Simulation summary

## monoclinic GeSi2O6 (C2)
r²SCAN results
cell volume V: 465.1 Å³
number of formula units Z: 4

## Sn2GeSiO8 (Cmm2)
GGA-PBEsol results
cell volume: 249.4 Å³
number of formula units Z: 2

## tetragonal YSbSe (I4/mmm)
GGA-PBEsol results
volume of the unit cell: 295.2 Å³
number of atoms in the cell: 12

## MnCoGe2 (P21)
r²SCAN results
cell volume: 104.1 Å³
number of formula units Z: 2
volume per atom: 13.01 Å³

## rhombohedral MgHgSn2O6 (R3)
GGA-PBEsol results
unit cell volume (hexagonal axes, 30 atoms): 369.3 Å³
volume per atom: 12.31 Å³

## orthorhombic Ti6HfNb2In3 (Cmmm)
GGA-PBEsol results
unit cell volume: 434.2 Å³
number of atoms in the cell: 24

## hexagonal NbMnGe (P-62m)
r²SCAN results
unit cell volume: 138.5 Å³
number of atoms in the cell: 9

## rhombohedral ZnMn2UO6 (R3)
r²SCAN+U+rVV10 results
unit cell volume (hexagonal axes, Z = 3): 361.2 Å³

## monoclinic Cs2GdGaO4 (P21)
r²SCAN results
unit cell volume: 336.2 Å³
number of formula units Z: 2

## tetragonal SnI2Cl6 (I4/m)
rev-vdW-DF2 results
unit cell volume: 580.9 Å³
number of formula units Z: 2

## hexagonal MgZr6Sn (P-6m2)
HISS results
unit cell volume: 179.3 Å³
number of atoms in the cell: 8

## monoclinic Pt5Ge (C2/m)
r²SCAN results
conventional cell volume: 367.7 Å³
number of formula units Z: 4

## delafossite CuInO2
GGA-PBE results
unit cell volume (hexagonal axes, Z = 3): 170.7 Å³

## monoclinic La6Pt3Ge (P21/m)
r²SCAN results
volume of the unit cell: 611.8 Å³
number of atoms in the cell: 20

## trigonal ordered InSe0.5S0.5 (P3m1)
PET-OMAD-S+D3(BJ) (machine-learned potential) results
volume of the conventional unit cell (8 atoms): 207.0 Å³

## monoclinic Mn2FeN3 (C2/c)
r²SCAN results
conventional cell volume: 254.2 Å³
number of formula units Z: 4

## romarchite (SnO)
LDA results
unit cell volume (Z = 2): 66.67 Å³

## tetragonal LiBGeO4 (I-4)
HSE results
unit cell volume (Z = 2): 140.3 Å³
volume per atom: 10.02 Å³

## Sc2RuRh (Fm-3m)
r²SCAN results
unit cell volume: 261.8 Å³
number of atoms in the cell: 16

## orthorhombic K2ZnO2 (Ibam)
r²SCAN+rVV10 results
cell volume V (Z = 4): 327.6 Å³

## cubic YAuPb (F-43m)
r²SCAN results
cell volume (Z = 4): 313.9 Å³
volume per atom: 26.16 Å³

## orthorhombic ScSn (Cmcm)
PET-OMAD-S (machine-learned potential) results
volume of the conventional unit cell: 183.5 Å³
number of atoms in the cell: 8

## tetragonal CdZnPbGeAs4 (I-4)
PET-OMAD-S (machine-learned potential) results
unit cell volume: 412.4 Å³
number of atoms in the cell: 16

## tetragonal PbBiO2F (P4/nmm)
optB86b-vdW results
volume of the unit cell: 173.3 Å³
number of formula units Z: 2